Compound; Symmetry; Functional; Density of states within about 0.4 eV of the Fermi level [states/eV per atom]
LaIr2Ga2; I4/mmm; PBEsol; 0.471